Computed values

compound	space group	theory	result
monoclinic MoSSe	Pm	PBE+D3(BJ)	volume of the conventional unit cell 222.0 Å³; number of atoms in the cell 12; volume per atom 18.50 Å³
rhombohedral CaSr2Br6	R-3m	rVV10	volume of the conventional unit cell (hexagonal axes) 945.0 Å³; number of formula units Z 3